DFT results

Q: What does DFT (r2SCAN) give for Y₂TiIr₃Si₄ (space group P4̄m2)?
A: The volume is 17 Å3/atom.

Task: estimate the r²SCAN+SOC result for CaIn₂PbBr₆ (space group R3) (-1.5% uniaxial strain along [0001]).
Answer: volume 37 Å3/atom